Calculated properties

CuMn<sub>2</sub>O<sub>4</sub> (space group No. 141) by r²SCAN+U => lightness in the CIE L*a*b* color space 62, CIELAB a* 19, CIE 1976 b* coordinate 39, CIELAB chroma C* 43